Calculations on Ga2GeS (I-42d) with r2SCAN meta-GGA yield a unit cell volume (Z = 4) of 353.3 Å³.